Simulation summary

Crystal & Symmetry & Case & Method & Result \\
\hline
RuAl(110) on ZrO2(001) (baddeleyite structure) & - & - & r2SCAN+rVV10 & equilibrium interfacial distance d_0 1.53 Å \\
Ir3Se8 & R-3 & - & r2SCAN meta-GGA & B_0 96 GPa \\
As3Ca2Rh4Zr & P-4m2 & - & r2SCAN meta-GGA & zirconium 4d occupation number per atom 3.0; normalized first moment of the occupied Zr 4d projected density of states about E_F -2.92 eV; rhodium 4d occupation number per atom 8.4; normalized first moment of the occupied Rh 4d projected density of states about E_F -2.86 eV; arsenic 4s occupation number per atom 1.6; normalized first moment of the occupied As 4s projected density of states about E_F -12.10 eV \\
ScCuGe & P-62m & neutral Sc vacancy, Sc-rich & r2SCAN meta-GGA & energy of formation 3.36 eV \\